First-principles data

Task: estimate the r2SCAN+rVV10 result for C<sub>6</sub>H<sub>6</sub>N<sub>2</sub>O<sub>5</sub> in P-1, triclinic.
Answer: electron mass (at 4° from a) 0.85 m_e, electron mass (at 11° from [1−1−1]) 8.0 m_e and electron mass (at 5° from [01−1]) 21 m_e